Compound; Symmetry; System; Theory; Energy of cleavage [J/m2]
CdSbO₂F; P2₁/m, no. 11; atomically thin sheet, 1 layer; r2SCAN+D3(BJ); 1.12
TaMo4S10; Cm; sheet, 1 layer; r2SCAN+D3(BJ); 0.48
TiGeTe₄; Cmc2₁, no. 36; atomically thin sheet, 2 layers; SevenNet-0+D3(BJ) (machine-learned potential); 0.48
CoSe2; P-3m1; sheet, 2 layers; r2SCAN+rVV10; 0.69